According to GFN1-xTB (tight binding), ordered Ga0.5Al0.5P [R3m] (biaxially strained by +1.5% in the (0001) plane) has a lowest zone-centre optic mode frequency (negative when imaginary) of 82.58 cm⁻¹.
At the r2SCAN level, Zr5Pt3 [P-4m2] shows a lowest zone-centre optic mode frequency (negative when imaginary) of 72.32 cm⁻¹.
At the PET-OMAD-S (machine-learned potential) level, CsNbOBrCl3 [P1] shows a lowest zone-centre optic mode frequency (negative when imaginary) of 38.74 cm⁻¹.
At the PBEsol level, YPt2Cu [P4/mmm] shows a lowest zone-centre optic mode frequency (negative when imaginary) of 110.6 cm⁻¹, a phonon-limited basal-plane resistivity at room temperature of 8.767 μΩ·cm, a ρph(300 K) along c of 6.237 μΩ·cm, a total EPC strength λ of 0.089 and a 300 K electron mean free path of 42.95 nm.
At the MACE-MPA-0 (machine-learned potential) level, Ga2AlP2As [P-3m1] (at 6 GPa) shows a lowest zone-centre optic mode frequency (negative when imaginary) of 104.5 cm⁻¹.
According to PET-OMAD-S (machine-learned potential), RuGe2 [C2/m] (at 5 GPa) has a lowest zone-centre optic mode frequency (negative when imaginary) of 123.6 cm⁻¹.
At the SevenNet-0 (machine-learned potential) level, SbRhF6 [R-3] shows a lowest zone-centre optic mode frequency (negative when imaginary) of 108.9 cm⁻¹.
At the HSE06 level, Pt2Mo-type MoNi2 (biaxially strained by -3% in the (001) plane) shows a lowest zone-centre optic mode frequency (negative when imaginary) of 175.9 cm⁻¹.